monoclinic calcium magnesium metasilicate (C2/c, monoclinic) by GW (G0W0@r2SCAN) => calculated smallest direct band-gap energy E_g,dir 8.04 eV, spectral weight of the quasiparticle peak at the VBM 0.81, quasiparticle weight at the conduction band minimum 0.87
Tl2PbNpS4 (P2/m) by HSE06 hybrid DFT => calculated smallest direct band-gap energy E_g,dir 1.42 eV
monoclinic CaPb2O2Br2 (C2/m, monoclinic) by HSE06 hybrid DFT => calculated smallest direct band-gap energy E_g,dir 3.42 eV
cubic NaCdAs (F-43m, cubic) by HSE06 hybrid DFT => calculated smallest direct band-gap energy E_g,dir 0.21 eV